CNbTa in Fmmm, #69 by HSE06 -> conventional cell volume 308.0 Å³, number of atoms in the cell 24
red lead in Pbam, #55 by LDA -> cell volume V 220.9 Å³, number of atoms in the cell 14